{"formula": "Y2RhPt5", "sg": "Pbam", "xc": "DFT (r2SCAN)", "unit-cell volume (Z = 2) [Å³]": 272.2, "volume per atom [Å³]": 17.01}
{"formula": "NiZn2", "sg": "P-3m1", "xc": "DFT (r2SCAN)", "conventional cell volume (Z = 1) [Å³]": 37.66}
{"formula": "HfZr2TiO8", "sg": "Pmm2", "xc": "DFT (LDA)", "cell volume [Å³]": 124.5, "number of formula units Z": 1}
{"formula": "CSi3", "sg": "Pmn2_1", "xc": "GFN1-xTB (tight binding)", "unit cell volume [Å³]": 128.5, "number of formula units Z": 2, "volume per atom [Å³]": 16.06}